1. Mg2CdSe3 in Cmc21: PBEsol volume of the unit cell 642.9 Å³, number of atoms in the cell 24
2. vacancy-ordered double perovskite cesium titanium(IV) bromide: PET-OMat-S (machine-learned potential) cell volume (36 atoms) 1360 Å³
3. B2 rubidium iodide: PET-OMAD-S (machine-learned potential) volume of the unit cell (Z = 1) 82.47 Å³, volume per atom 41.24 Å³
4. PbSiGe2 in R3m: LDA unit-cell volume (hexagonal axes) 295.8 Å³, number of atoms in the cell 12, volume per atom 24.65 Å³
5. Fe3SeTe2 in P4mm: PBE+D3(BJ) volume of the unit cell (12 atoms) 231.5 Å³
6. nickel scandium sulfide (NiSc2S4) in Fd-3m: PET-OMat-S (machine-learned potential) (remark: not the ground state) unit cell volume (Z = 8) 1126 Å³
7. Ag3Au5Al6 intermetallic in Amm2: PBEsol cell volume V 453.4 Å³, number of formula units Z 2
8. barium iridium oxide (Ba2IrO6) in Fm-3m: r2SCAN conventional cell volume (Z = 4) 545.5 Å³, volume per atom 15.15 Å³
9. TiIr3O8 in Immm: r2SCAN unit cell volume 254.9 Å³, number of atoms in the cell 24
10. L12 Pd3V: PBE (remark: not the ground state) unit cell volume 59.18 Å³, number of atoms in the cell 4
11. Zn8Se4Te3S in R3m: PBEsol cell volume V (hexagonal axes) 1155 Å³, number of formula units Z 3, volume per atom 24.06 Å³
12. AlBN2 in P-3m1: PBE+D3(BJ) conventional cell volume 97.89 Å³, number of formula units Z 2
13. Ge2Si7C in R3m: r2SCAN unit cell volume (hexagonal axes) 562.8 Å³, number of formula units Z 3
14. cubic VPbO3: PBE unit cell volume 59.64 Å³, number of formula units Z 1
15. Sc7Rh2Te2 in Imm2: r2SCAN volume of the unit cell 484.9 Å³, number of atoms in the cell 22
16. Zn7Al intermetallic in Fm-3m: r2SCAN cell volume 468.8 Å³, number of formula units Z 4, volume per atom 14.65 Å³
17. BaInAlSi in P-1: r2SCAN volume of the conventional unit cell 872.6 Å³, number of formula units Z 8
18. Al4Ga12AsP15 in R3m: r²SCANh unit-cell volume (hexagonal axes) 1957 Å³, number of formula units Z 3, volume per atom 20.39 Å³
19. chromium fluoride (Cr4F11) in C2/c: r2SCAN volume of the unit cell 807.0 Å³, number of formula units Z 4
20. silver tantalum vanadium oxide (AgTa3V2O13) in R-3c: r2SCAN unit cell volume (hexagonal axes) 1411 Å³, number of atoms in the cell 114
21. barium yttrium iron oxide (BaYFe4O7) in I-4: PBEsol unit cell volume (26 atoms) 347.2 Å³, volume per atom 13.36 Å³
22. ScCo in Pm-3m: PBEsol unit-cell volume 28.98 Å³, number of formula units Z 1
23. Zr3W in Immm: PBEsol cell volume (8 atoms) 162.4 Å³
24. cesium nickel selenide (CsNi2Se2) in I4/mmm: PBE conventional cell volume (10 atoms) 234.0 Å³